Simulation summary

r²SCAN with spin–orbit coupling gives Sc₂SiS [R3̄m, No. 166] (remark: The undoped crystal's own electrons and holes change the coefficient by 10 μV/K or more up to 10²¹ per cm³ at 300 K, up to 10²¹ at 600 K and up to 10²¹ at 900 K, and the second set's often at heavier doping and lower temperature too. Those values, of which some even have their sign reversed, hang on the overlap, and on giving electrons and holes the same relaxation time. r2SCAN can close a real gap. HSE06 gives these bands no gap) an intrinsic thermopower at 300 K with a scattering rate proportional to the density of states of -13 μV K⁻¹, an intrinsic thermopower at 600 K with a scattering rate proportional to the density of states of -27 μV K⁻¹ and an intrinsic thermopower at 900 K with a scattering rate proportional to the density of states of -36 μV K⁻¹.
HSE06 with spin–orbit coupling predicts that Cu₂CdSnTe₃S [Cm, No. 8] has an intrinsic thermopower at 300 K with a scattering rate proportional to the density of states of -740 μV K⁻¹, an intrinsic thermopower at 600 K with a scattering rate proportional to the density of states of -464 μV K⁻¹ and an intrinsic thermopower at 900 K with a scattering rate proportional to the density of states of -335 μV K⁻¹.